Calculated properties

4H-zinc sulfide (P6$_{3}$mc); r2SCANh; unit cell volume 156.7 Å³; number of formula units Z 4
potassium rhodium selenide KRhSe$_{2}$ (R3m); PET-OMAD-S (machine-learned potential); unit cell volume (hexagonal axes, 12 atoms) 268.1 Å³
Li$_{2}$CuAsS$_{4}$ (I-42m); DFT-LDA; unit cell volume 295.8 Å³; number of atoms in the cell 16
NaH$_{4}$BO$_{4}$ (sodium tetrahydroxyborate) (C2); r2SCAN meta-GGA; unit cell volume 156.2 Å³; number of formula units Z 2; volume per atom 7.810 Å³
copper manganese oxide CuMn$_{2}$O$_{3}$ (C2/m); r2SCAN+U; unit cell volume (12 atoms) 139.4 Å³; volume per atom 11.62 Å³
copper gold selenide CuAuSe$_{3}$ (C2/c); r2SCAN meta-GGA; unit cell volume (40 atoms) 982.0 Å³
ScIrSi3 (I4mm); DFT (PBEsol); unit cell volume (10 atoms) 160.8 Å³; volume per atom 16.08 Å³
Be$_{2}$Cd$_{4}$SeTe$_{5}$ (P3m1); PET-OMat-S (machine-learned potential); unit cell volume 365.9 Å³; number of formula units Z 1
wurtzite tin carbide; DFT (PBEsol); unit cell volume (Z = 2) 63.62 Å³; volume per atom 15.91 Å³
ytterbium silver platinum antimonide Yb$_{4}$Ag$_{3}$PtSb$_{4}$ (P-43m); r2SCAN meta-GGA; unit cell volume (Z = 1) 301.5 Å³
intermetallic Li$_{2}$LaPd$_{2}$ (I4/mmm); DFT (PBEsol); unit cell volume (10 atoms) 189.8 Å³
intermetallic Pt$_{5}$InGa (P4/mmm); TM; unit cell volume 113.2 Å³; number of atoms in the cell 7
SnPbZr2O6 (Pmm2); MACE-MPA-0 (machine-learned potential); unit cell volume 151.8 Å³; number of formula units Z 1
intermetallic Pt$_{4}$CuAgGa$_{2}$ (Cmmm); HSE06 hybrid DFT; unit cell volume (Z = 2) 234.8 Å³
C15 LaNi2 (Fd-3m); MACE-MPA-0 (machine-learned potential); unit cell volume (24 atoms) 397.5 Å³; volume per atom 16.56 Å³
Ni2OsIr2 (C2/m); r2SCAN meta-GGA; unit cell volume (10 atoms) 127.6 Å³